r2SCAN+U gives triclinic Mn₅Cr₄O₁₂ [P-1, triclinic] (remark: without scattering by spins) a r2SCAN+U phonon thermal conductivity in the a direction at 300 K from Boltzmann transport theory of 15.62 W/mK, a lattice thermal conductivity along the b axis at 300 K (BTE, r2SCAN+U) of 15.40 W/mK, a r²SCAN+U Boltzmann transport lattice thermal conductivity κ_lat along [001] at 300 K of 15.51 W/mK, a largest principal value of the r2SCAN+U BTE lattice thermal conductivity tensor at 300 K of 16.43 W/mK and a r2SCAN+U BTE mean phonon thermal conductivity at 300 K neglecting phonon-isotope scattering of 15.38 W/mK.